First-principles data

| Compound | Space group | Theory | Result | experiment |
|---|---|---|---|---|
| rhombohedral PaSr3O6 | R-3 | r²SCAN | energy above the convex hull 59 meV per atom; atomisation energy per atom 6.09 eV per atom; DOS(E_F) 0.44 per eV per atom; bare Sommerfeld coefficient 10.3 mJ/(mol K²); density 5.46 g/cm3; formation enthalpy with spin-orbit coupling -3.241 eV per atom | - |
| orthorhombic Zn5Mg7Ca | Imm2 | r²SCAN | energy above the convex hull 10 meV per atom; atomisation energy per atom 1.78 eV per atom; DOS(E_F) 0.30 per eV per atom; bare Sommerfeld coefficient 9.4 mJ/(mol K²); density 3.54 g/cm3 | - |
| Eu2Pt3CuSi4 | P-4m2 | r²SCAN | energy above the convex hull 0.0 meV per atom; atomisation energy per atom 5.34 eV per atom; DOS(E_F) 0.63 per eV per atom; bare Sommerfeld coefficient 14.8 mJ/(mol K²); density 10.07 g/cm3; formation enthalpy with spin-orbit coupling -0.941 eV per atom | - |
| monoclinic Ir2MgSr2 | C2/c | r²SCAN | energy above the convex hull 62 meV per atom; atomisation energy per atom 4.19 eV per atom; DOS(E_F) 0.54 per eV per atom; bare Sommerfeld coefficient 6.35 mJ/(mol K²); density 7.98 g/cm3; formation enthalpy with spin-orbit coupling -0.267 eV per atom | - |
| PdCrTe6 | P-1 | r2SCAN+rVV10 | energy above the convex hull 108 meV per atom; atomisation energy per atom 3.07 eV per atom; DOS(E_F) 0.39 per eV per atom; bare Sommerfeld coefficient 7.36 mJ/(mol K²); density 7.11 g/cm3; formation enthalpy with spin-orbit coupling -0.167 eV per atom | - |
| monoclinic Al8Pt3Ca3 | C2/m | r²SCAN | energy above the convex hull 85 meV per atom; atomisation energy per atom 4.49 eV per atom; DOS(E_F) 0.28 per eV per atom; bare Sommerfeld coefficient 9.2 mJ/(mol K²); density 5.88 g/cm3; formation enthalpy with spin-orbit coupling -0.768 eV per atom | - |
| orthorhombic AlAg3Ba | Cmcm | r²SCAN | energy above the convex hull 78 meV per atom; atomisation energy per atom 3.04 eV per atom; DOS(E_F) 0.39 per eV per atom; bare Sommerfeld coefficient 4.60 mJ/(mol K²); density 7.03 g/cm3 | - |
| monoclinic Ag6Pt2Pd | C2/m | r²SCAN | energy above the convex hull 69 meV per atom; atomisation energy per atom 3.63 eV per atom; DOS(E_F) 0.33 per eV per atom; bare Sommerfeld coefficient 7.02 mJ/(mol K²); density 12.73 g/cm3; formation enthalpy with spin-orbit coupling 0.008 eV per atom | - |
| CaNi2Ir3 | P6/mmm | r²SCAN | energy above the convex hull 71 meV per atom; atomisation energy per atom 5.67 eV per atom; DOS(E_F) 0.88 per eV per atom; bare Sommerfeld coefficient 12.48 mJ/(mol K²); density 12.95 g/cm3; formation enthalpy with spin-orbit coupling -0.226 eV per atom | - |
| tetragonal Al2In2Ba | P4/nmm | r²SCAN | energy above the convex hull 18 meV per atom; atomisation energy per atom 3.18 eV per atom; DOS(E_F) 0.22 per eV per atom; bare Sommerfeld coefficient 2.60 mJ/(mol K²); density 5.24 g/cm3 | - |
| La2CuZn3 | Pmm2 | r²SCAN | energy above the convex hull 26 meV per atom; atomisation energy per atom 3.02 eV per atom; DOS(E_F) 0.74 per eV per atom; bare Sommerfeld coefficient 10.44 mJ/(mol K²); density 6.73 g/cm3 | - |
| rhombohedral AgNi8Ca3 | R3m | r²SCAN | energy above the convex hull 56 meV per atom; atomisation energy per atom 3.94 eV per atom; DOS(E_F) 0.67 per eV per atom; bare Sommerfeld coefficient 19.0 mJ/(mol K²); density 6.69 g/cm3 | - |
| cubic Mo4HfSc | F-43m | r²SCAN | energy above the convex hull 11 meV per atom; atomisation energy per atom 5.56 eV per atom; DOS(E_F) 0.72 per eV per atom; bare Sommerfeld coefficient 10.14 mJ/(mol K²); density 9.35 g/cm3; formation enthalpy with spin-orbit coupling -0.072 eV per atom | - |
| CrRh3 | Pm-3m | r²SCAN | energy above the convex hull 0.0 meV per atom; atomisation energy per atom 5.11 eV per atom; DOS(E_F) 0.95 per eV per atom; bare Sommerfeld coefficient 8.92 mJ/(mol K²); density 11.05 g/cm3 | - |
| michenerite (PdBiTe) | - | r2SCAN+rVV10 | energy above the convex hull 0.0 meV per atom; atomisation energy per atom 3.53 eV per atom; DOS(E_F) 0.46 per eV per atom; bare Sommerfeld coefficient 3.24 mJ/(mol K²); density 9.84 g/cm3; formation enthalpy with spin-orbit coupling -0.331 eV per atom | density 10 g/cm³ (michenerite) |
| cubic Pd6Fe2B | Fm-3m | r²SCAN | energy above the convex hull 33 meV per atom; atomisation energy per atom 4.63 eV per atom; DOS(E_F) 0.29 per eV per atom; bare Sommerfeld coefficient 6.21 mJ/(mol K²); density 10.06 g/cm3 | - |
| Nb6PtC4 | Cmcm | r²SCAN | energy above the convex hull 30 meV per atom; atomisation energy per atom 7.46 eV per atom; DOS(E_F) 0.42 per eV per atom; bare Sommerfeld coefficient 10.9 mJ/(mol K²); density 9.18 g/cm3; formation enthalpy with spin-orbit coupling -0.666 eV per atom | - |
| Sr4NTe2 | I4/mmm | r2SCAN+rVV10 | energy above the convex hull 102 meV per atom; atomisation energy per atom 3.90 eV per atom; DOS(E_F) 0.40 per eV per atom; bare Sommerfeld coefficient 6.65 mJ/(mol K²); density 4.77 g/cm3; formation enthalpy with spin-orbit coupling -1.379 eV per atom | - |
| tetragonal InCu2Mg2Sc5 | P4/mbm | r²SCAN | energy above the convex hull 75 meV per atom; atomisation energy per atom 3.57 eV per atom; DOS(E_F) 0.90 per eV per atom; bare Sommerfeld coefficient 21.3 mJ/(mol K²); density 3.93 g/cm3 | - |
| monoclinic ScCu2Te3 | C2/m | r2SCAN+rVV10 | energy above the convex hull 9 meV per atom; atomisation energy per atom 3.97 eV per atom; DOS(E_F) 0.38 per eV per atom; bare Sommerfeld coefficient 5.34 mJ/(mol K²); density 6.24 g/cm3; formation enthalpy with spin-orbit coupling -0.632 eV per atom | - |
| trigonal Ti4HfTe10 | P-3m1 | r2SCAN+rVV10 | energy above the convex hull 6 meV per atom; atomisation energy per atom 4.28 eV per atom; DOS(E_F) 0.38 per eV per atom; bare Sommerfeld coefficient 13.5 mJ/(mol K²); density 6.52 g/cm3; formation enthalpy with spin-orbit coupling -0.851 eV per atom | - |
| orthorhombic UBi2CaO8 | Cmmm | r²SCAN | energy above the convex hull 99 meV per atom; atomisation energy per atom 5.09 eV per atom; DOS(E_F) 0.15 per eV per atom; bare Sommerfeld coefficient 4.3 mJ/(mol K²); density 7.51 g/cm3; formation enthalpy with spin-orbit coupling -2.129 eV per atom | - |
| monoclinic PuCeLa2N4 | P2/m | r²SCAN | energy above the convex hull 13 meV per atom; atomisation energy per atom 5.85 eV per atom; DOS(E_F) 0.50 per eV per atom; bare Sommerfeld coefficient 9.52 mJ/(mol K²); density 8.83 g/cm3; formation enthalpy with spin-orbit coupling -1.590 eV per atom | - |
| FeCuAl2 | P4/mmm | r²SCAN | energy above the convex hull 0.0 meV per atom; atomisation energy per atom 4.21 eV per atom; DOS(E_F) 0.44 per eV per atom; bare Sommerfeld coefficient 4.12 mJ/(mol K²); density 5.74 g/cm3 | - |